{"compound": "TiN(001) on ZnF2(100) (rutile structure)", "method": "r2SCAN+rVV10", "interlayer distance at the interface [Å]": 1.99}
{"compound": "interface between Ti (0001) and Ta-ended Ta2N (10−11) (ε-Fe2N structure)", "method": "r2SCAN+rVV10", "interlayer distance at the interface [Å]": 1.27}
{"compound": "Cu(001) on TiO2(110) (rutile structure)", "method": "r2SCAN+rVV10", "interlayer distance at the interface [Å]": 1.69}
{"compound": "interface between Re (0001) and HfO2 (−111) (baddeleyite structure)", "method": "r2SCAN+rVV10", "interlayer distance at the interface [Å]": 1.43}
{"compound": "interface between Rh (111) and Zr-ended SrZrO3 (101) (orthorhombic perovskite structure)", "method": "r2SCAN+rVV10", "interlayer distance at the interface [Å]": 2.12}
{"compound": "interface between Au (001) and Sr-ended SrHfO3 (101) (orthorhombic perovskite structure)", "method": "r2SCAN+rVV10", "interlayer distance at the interface [Å]": 2.61}
{"compound": "Pd(111) on HfO2(−111) (baddeleyite structure)", "method": "r2SCAN+rVV10", "interlayer distance at the interface [Å]": 1.65}
{"compound": "Pd(111) on Ta-ended Ta2N(10−11) (ε-Fe2N structure)", "method": "r2SCAN+rVV10", "interlayer distance at the interface [Å]": 1.54}
{"compound": "interface between Pd (111) and B-ended Ta2B (001) (CuAl2 structure)", "method": "r2SCAN+rVV10", "interlayer distance at the interface [Å]": 1.60}
{"compound": "single-layer InSe contacted by TaN (100)", "method": "r2SCAN+rVV10", "remark": "the sheet didn't stay whole", "equilibrium interlayer distance d_eq [Å]": 2.596, "contact work function [eV]": 3.129}
{"compound": "interface between Ni (001) and TiO2 (001) (anatase structure)", "method": "r2SCAN+rVV10", "interlayer distance at the interface [Å]": 1.59}
{"compound": "interface between Co (0001) and CoSi2 (111) (fluorite structure)", "method": "r2SCAN+rVV10", "interlayer distance at the interface [Å]": 1.91}
{"compound": "interface between Pt (001) and HfO2 (101) (tetragonal zirconia structure)", "method": "r2SCAN+rVV10", "interlayer distance at the interface [Å]": 1.67}
{"compound": "single-layer MoTe2 contacted by TaN (100)", "method": "r2SCAN+rVV10", "equilibrium interlayer distance d_eq [Å]": 2.882, "contact work function [eV]": 3.084, "vacuum level shift on adding the 2D layer [eV]": 1.060}
{"compound": "Nb(110) on HfO2(−111) (baddeleyite structure)", "method": "r2SCAN+rVV10", "interlayer distance at the interface [Å]": 1.53}
{"compound": "interface between Ir (111) and BaO-ended BaZrO3 (001) (cubic perovskite structure)", "method": "r2SCAN+rVV10", "interlayer distance at the interface [Å]": 2.62}